Computed values

r²SCAN+rVV10 gives BiScO3(010) (Cc) with a Nb2B3(010) (Cmcm) overlayer (remark: this method failed a lab check: work of separation) a work of separation W_sep of 3.21 J/m2.

r²SCAN+rVV10 predicts that Zr5Ge3(10-10) (P63/mcm) with a LaCd(110) (Pm-3m) overlayer has a work of separation W_sep of 2.42 J/m2, a closest atomic contact across the interface of 2.80 Å and a contact potential across the interface of -0.26 eV.

r²SCAN+rVV10 predicts that Li2O(111) (Fm-3m) with a SrMoO4(101) (I41/a) overlayer has a work of separation W_sep of 0.61 J/m2, a closest atomic contact across the interface of 1.96 Å and an interfacial dipole of 0.29 eV.

r²SCAN+rVV10 gives TeO2(101) (P41212) with a MgF2(100) (P42/mnm) overlayer a work of separation W_sep of 0.434 J/m2, a closest atomic contact across the interface of 2.09 Å and an interfacial dipole of 0.855 eV.